When BaSrCu₄O₄ (barium strontium copper oxide) (I4̄m2) is calculated with PBEsol, the unit cell volume (20 atoms) is 305.0 Å³ and the volume per atom is 15.25 Å³.

We ran PET-OMat-S (machine-learned potential) on Ni₂In₃ intermetallic (P3̄m1) and found that its volume of the unit cell is 90.91 Å³, its number of formula units Z is 1 and its volume per atom is 18.18 Å³.

When Ag2 Cs1 Pd1 Rb1 Te3 (Cmce) is calculated with r²SCAN+rVV10, the unit cell volume is 1959 Å³ and the number of atoms in the cell is 64.

When Cs2 F1 H4 In1 (P4/mmm) is calculated with r²SCAN+D3(BJ), the volume of the conventional unit cell (Z = 1) is 179.1 Å³.

When La₃Li₂Sn₂ intermetallic (Immm) is calculated with r2SCAN, the volume of the unit cell (Z = 2) is 415.8 Å³.

When LiLu₂OsO₆ (lithium lutetium osmium oxide) (P2₁/c) is calculated with r2SCAN, the conventional cell volume (20 atoms) is 220.6 Å³.

When Hf2FeCu (Fm-3m) is calculated with PET-OMat-S (machine-learned potential), the unit-cell volume is 257.8 Å³, the number of atoms in the cell is 16 and the volume per atom is 16.11 Å³.

When ZrTiSi₄ (zirconium titanium silicide) (Amm2) is calculated with PET-OMAD-S (machine-learned potential), the cell volume V is 181.3 Å³, the number of formula units Z is 2 and the volume per atom is 15.11 Å³.

When W₂CoIr₃ intermetallic (R3̄m) is calculated with PET-OMat-S (machine-learned potential) (remark: not the ground state), the cell volume V (hexagonal axes) is 265.3 Å³ and the number of atoms in the cell is 18.

We ran r2SCAN on CaCo₄N₄ (calcium cobalt nitride) (I4/m) and found that its conventional cell volume is 178.7 Å³ and its number of formula units Z is 2.

When InS (indium sulfide) (C2/m) is calculated with CHGNet 0.3.0+D3(BJ) (machine-learned potential) (remark: doubtful: it relaxed to a cell whose proportions differ from the given one's by over 8%), the unit cell volume (Z = 4) is 185.1 Å³.

We ran HSE06 on Y₂BeO₄ (yttrium beryllium oxide) (Pnma) and found that its cell volume is 362.9 Å³ and its number of atoms in the cell is 28.

When NaVF₄ (sodium vanadium fluoride) (P2₁/c) is calculated with PET-OMat-S (machine-learned potential), the volume of the unit cell (24 atoms) is 330.2 Å³.

We ran PBEsol on L12 NbRu₃ and found that its cell volume V (4 atoms) is 57.12 Å³.

When CsCaBr₃ (cesium calcium bromide) (Pnma) is calculated with r²SCAN+rVV10, the unit cell volume (Z = 4) is 719.6 Å³ and the volume per atom is 35.98 Å³.

We ran r2SCAN on LiCo₂Rh intermetallic (P4mm) and found that its unit cell volume (4 atoms) is 46.88 Å³ and its volume per atom is 11.72 Å³.

We ran PBE on HfMoN₂ (hafnium molybdenum nitride) (P6̄m2) and found that its unit cell volume is 50.88 Å³ and its number of formula units Z is 1.

When YNiInSi₂ (yttrium nickel indium silicide) (I4̄m2) is calculated with MACE-MPA-0 (machine-learned potential), the conventional cell volume (10 atoms) is 177.5 Å³ and the volume per atom is 17.75 Å³.

When Ni₉FeSn₂ intermetallic (Immm) is calculated with PET-OMat-S (machine-learned potential), the cell volume is 295.2 Å³ and the number of formula units Z is 2.

When Hf2S3Se (P3m1) is calculated with PBE+D3(BJ), the cell volume V is 132.3 Å³, the number of formula units Z is 1 and the volume per atom is 22.05 Å³.

When Hf₂Ni₂Sn intermetallic (P3̄m1) is calculated with r2SCAN, the unit cell volume (Z = 1) is 90.80 Å³.

We ran r²SCAN+rVV10 on Ho2 Po1 S2 (Immm) and found that its cell volume is 300.6 Å³ and its number of formula units Z is 2.

We ran PBEsol on Na2AuBi (Cmcm) and found that its cell volume V is 418.0 Å³ and its number of formula units Z is 4.

We ran r2SCAN on NaHgF₃ (sodium mercury fluoride) (P2₁3) and found that its volume of the conventional unit cell is 305.0 Å³ and its number of atoms in the cell is 20.

When YZn3Cu2 (Cmmm) is calculated with PET-OMat-S (machine-learned potential), the unit cell volume (Z = 2) is 194.4 Å³.

When Pb₅HgS₆ (lead mercury sulfide) (P6̄m2) is calculated with LDA, the volume of the unit cell (12 atoms) is 346.9 Å³.

We ran AM05 on YZnIn₂ intermetallic (P4/mmm) and found that its conventional cell volume is 86.85 Å³ and its number of formula units Z is 1.

When Au₂V₂F₁₅ (gold vanadium fluoride) (P1̄) is calculated with r²SCAN+U, the unit cell volume is 277.6 Å³, the number of formula units Z is 1 and the volume per atom is 14.61 Å³.

When Ni (Fm-3m) is calculated with SCAN, the conventional cell volume is 41.32 Å³, the number of atoms in the cell is 4 and the volume per atom is 10.33 Å³.

When MgAgAs (magnesium silver arsenide) (P4/nmm) is calculated with HSE06, the unit cell volume is 114.5 Å³ and the number of formula units Z is 2.

We ran optB88-vdW on Au1 P1 S1 Se1 (P1) and found that its conventional cell volume is 194.1 Å³, its number of atoms in the cell is 8 and its volume per atom is 24.26 Å³.

We ran SevenNet-0 (machine-learned potential) on Fe5 Ge1 Si2 (I4/mmm) and found that its unit cell volume is 179.1 Å³ and its number of atoms in the cell is 16.